Calculated properties

CaBe2Si2 [I4/mmm, tetragonal] by r²SCAN+rVV10 → unit cell volume (10 atoms) 149.9 Å³
TaNb2C2 [R-3m, rhombohedral] by r2SCAN meta-GGA → unit cell volume (hexagonal axes) 193.4 Å³, number of atoms in the cell 15
cubic perovskite potassium manganese chloride by PET-OMat-S (machine-learned potential) → unit cell volume 129.4 Å³, number of formula units Z 1
Ag2CoGe2Te5 [Cm, monoclinic] by r2SCAN meta-GGA → unit cell volume 1054 Å³, number of atoms in the cell 40
K2MnW3O12 [R-3m, rhombohedral] by r²SCAN+U → unit cell volume (hexagonal axes, 54 atoms) 776.5 Å³
Cd4MgBeSe5Te [Cm, monoclinic] by GGA-PBEsol → unit cell volume 640.6 Å³, number of atoms in the cell 24
zinc silicon nitride [P-6m2, hexagonal] by vdW-DF → unit cell volume (4 atoms) 49.96 Å³
magnesium tin nitride [R3m, rhombohedral] by revPBE+D3(BJ) → unit cell volume (hexagonal axes) 172.0 Å³, number of atoms in the cell 12
MnSn(BO3)2 [R-3] by r²SCAN+U → unit cell volume (hexagonal axes) 303.9 Å³, number of formula units Z 3, volume per atom 10.13 Å³
SrPbHf2O6 [P4/mmm, tetragonal] by optB88-vdW → unit cell volume 142.3 Å³, number of atoms in the cell 10
LaBC3 [Pbam, orthorhombic] by GGA-PBE → unit cell volume 227.0 Å³, number of atoms in the cell 20, volume per atom 11.35 Å³
C4H6O4 [P21/c, monoclinic] by r²SCAN+D3(BJ) → unit cell volume (Z = 2) 255.4 Å³
LiCuSb [F-43m] by GGA-PBEsol → unit cell volume (Z = 4) 212.5 Å³
zinc germanium nitride [R3m, rhombohedral] by GGA-PBE → unit cell volume (hexagonal axes, Z = 3) 143.8 Å³
L21-Ni2TiAl by r2SCAN meta-GGA → unit cell volume (16 atoms) 201.1 Å³, volume per atom 12.57 Å³
2H-zinc selenide by GGA-PBEsol → unit cell volume 89.48 Å³, number of atoms in the cell 4
PrPd3Te4 [Pm-3n, cubic] by r2SCAN meta-GGA → unit cell volume 430.6 Å³, number of atoms in the cell 16, volume per atom 26.91 Å³
Cs3NbSe4 [I-43m] by HSE06 hybrid DFT → unit cell volume (16 atoms) 673.8 Å³, volume per atom 42.11 Å³
Ag2In [Fd-3m, cubic] by PET-OMat-S (machine-learned potential) → unit cell volume (24 atoms) 496.5 Å³
Ta4Ni3 [P6/mmm] by vdW-DF3-opt1 → unit cell volume 100.7 Å³, number of atoms in the cell 7, volume per atom 14.39 Å³
Cs4BaSr3Bi4 [I-42m, tetragonal] by GGA-PBEsol → unit cell volume (24 atoms) 1187 Å³
Cu2CdSnSe4 [C2] by rev-vdW-DF2 → unit cell volume (16 atoms) 331.3 Å³
Mn4Pt3Sb4 [P-43m, cubic] by GGA-PBE → unit cell volume (11 atoms) 226.8 Å³, volume per atom 20.62 Å³
In2HfZn3 [P4/mmm] by r²SCAN+SOC → unit cell volume (6 atoms) 114.1 Å³